DFT (r2SCAN) run on Ni5CuZn6 [Cmmm] finished: unit-cell volume = 281.0 Å³, number of formula units Z = 2
r²SCAN+rVV10 run on RbK2Rh9In3Sn8 [P-6m2] finished: cell volume = 559.4 Å³, number of formula units Z = 1